formula  space group  system  theory  remark  specific surface energy [J/m^2]
Ga16PtSe16Sr7Te16(100) surface  P2, #3  -  r2SCAN meta-GGA  -  0.34
Ga16PoSe16Sr7Te16(10-1) surface  P2, #3  -  r2SCAN meta-GGA  -  0.23
L11 PtCu  R-3m  (10-11) surface, ending in half a plane of Pt over Cu  r2SCAN meta-GGA  -  2.09
CrGa6La2(110) surface  Fm-3m, #225  6.3 Å film  r2SCAN meta-GGA  not the ground state  1.13
AgNiPt2(11-20) surface  R-3m, #166  5.5 Å film  PET-OMat-S (machine-learned potential)  -  1.74
Ba2Cu3S6V(100) surface  C2/c, #15  top layer Ba, then 3 S  r2SCAN meta-GGA  -  0.26
Mn4Al11  P-1  (1-20) surface  r2SCAN meta-GGA  -  1.52
As2Fe2H2O10Pb(001) surface  C2/m, #12  top layer half a plane of PbO2, then As  r²SCAN+U  -  0.40
CrLu3Mg2S8(02-21) surface  R-3m, #166  -  r2SCAN meta-GGA  may be polar  0.78
As2NiSr(010) surface  Cmcm, #63  no spin  r²SCAN+rVV10  -  0.92
BeCN2(010) surface  Cc, #9  -  r²SCAN+rVV10  -  1.82
O4SiV2(013) surface  Imma, #74  -  r2SCAN meta-GGA  may be polar  1.45
LiLa3Y3Al3Se14  P1  (021) surface  r²SCAN+rVV10  -  0.67
delta-titanium(III) nitride(100) surface  -  top layer TiN, then TiN  r2SCAN meta-GGA  -  1.52
GeHf3O8(112) surface  I-42m, #121  -  r2SCAN meta-GGA  -  1.52
RhSbZn(311) surface  Fm-3m, #225  -  r²SCAN+rVV10  -  1.29
Au11BaZn(110) surface  C2/m, #12  -  r2SCAN meta-GGA  -  0.75
AsNaS2(100) surface  C2/c, #15  13.2 Å film  r²SCAN+rVV10  doubtful: it includes the strain energy of another functional's geometry  0.41
Mn5O12Si(100) surface  Cmmm, #65  -  r²SCAN+U  -  1.16
C3Hf2Nb2(100) surface  C2/m, #12  top layer half a plane of C, then Hf  r2SCAN meta-GGA  -  3.08
MgSi10C10  R3m  (11-23) surface  r2SCAN meta-GGA  may be polar  3.07
CdMgS2(11-20) surface  R3m, #160  -  r2SCAN meta-GGA  -  0.56
MnNbSi(20-21) surface  P-62m, #189  -  r2SCAN meta-GGA  -  2.34
AsCaLaSe(11-20) surface  R3m, #160  8.6 Å film  SevenNet-l3i5 (machine-learned potential)  -  0.86